InGa$_3$P$_4$ (space group P3m1); PBE; unit cell volume (8 atoms) 177.7 Å³
W$_2$SSe$_2$Te (space group P3m1); vdW-DF-C09; unit cell volume 124.6 Å³; number of formula units Z 1; volume per atom 20.76 Å³